| Crystal | Symmetry | Theory | Result |
|---|---|---|---|
| Sb₄S₂Te₃Se | Pm | r²SCAN+D3(BJ) | conventional cell volume 289.9 Å³; number of atoms in the cell 10; volume per atom 28.99 Å³ |
| AlPOSe3 | P1 | MACE-MPA-0+D3(BJ) (machine-learned potential) | unit cell volume (Z = 1) 139.2 Å³; volume per atom 23.21 Å³ |
| BaSrIn2N2 | Imma | rev-vdW-DF2 | volume of the conventional unit cell 551.6 Å³; number of atoms in the cell 24; volume per atom 22.99 Å³ |
| SrAu₂As₄ | Fddd | r2SCAN meta-GGA | unit-cell volume (56 atoms) 1403 Å³ |
| YMnSn₂ | Pbam | r2SCAN meta-GGA | unit cell volume 1112 Å³; number of formula units Z 12 |
| HfPtCuZn | F4̄3m | r2SCAN meta-GGA | unit cell volume (Z = 4) 247.4 Å³ |
| CdPbF6 | R-3 | optB88-vdW | conventional cell volume (hexagonal axes) 371.6 Å³; number of atoms in the cell 24 |
| β-Pd3Mg | Pm-3m | PET-OMAD-S (machine-learned potential) | unit-cell volume (4 atoms) 59.58 Å³; volume per atom 14.90 Å³ |